Crystal & Space group & Method & Result \\
\hline
tetragonal TiFePt$_2$ & I4/mmm & DFT (PBEsol) & ρ$_a$(300 K) 15 μΩ cm; ρ (I ∥ c) at 300 K 9.9 μΩ cm \\
orthorhombic MnCo$_4$Ga$_3$ & Pmmm & DFT (PBEsol) & ρ$_a$(300 K) 16 μΩ cm; ρ$_b$(300 K) 19 μΩ cm; ρ (I ∥ c) at 300 K 26 μΩ cm \\
r-TiAl$_2$ & - & DFT (r2SCAN) & ρ$_a$(300 K) 14 μΩ cm; ρ (I ∥ c) at 300 K 26 μΩ cm \\
CaBe2Ge2-type LaNi$_2$As$_2$ & - & DFT (r2SCAN) & ρ$_a$(300 K) 42 μΩ cm; ρ (I ∥ c) at 300 K 65 μΩ cm \\